Calculated properties

compound & symmetry & method & result \\
\hline
GdLiO₂ & No. 14 & r2SCAN shifted to the HSE06 gap & refractive index at 589 nm for light polarized along b 1.89; refractive index nearly perpendicular to (100) at a wavelength of 589 nm 1.89; refractive index at 10° from [001] at a wavelength of 589 nm 1.92 \\
C₆H₄N₂O₁₀Zn & No. 15 & r2SCAN+rVV10 shifted to the HSE06 gap & refractive index at 589 nm for light polarized along b 1.72; refractive index at 6° from [001] at a wavelength of 589 nm 1.99; refractive index nearly perpendicular to (100) at a wavelength of 589 nm 2.33 \\
Ca₅N₆Sn₂ & No. 12 & r2SCAN shifted to the HSE06 gap & refractive index at 589 nm for light polarized at 33° to a 2.41; refractive index at 589 nm for light polarized along b 2.56; refractive index at 36° from [001] at a wavelength of 589 nm 2.56 \\
PbV6O11 & Cc & r2SCAN+U shifted to the HSE06 gap & refractive index at 36° from [001] at a wavelength of 589 nm 2.90; refractive index at 589 nm for light polarized along b 3.10; refractive index at 589 nm for light polarized at 36° to a 3.12 \\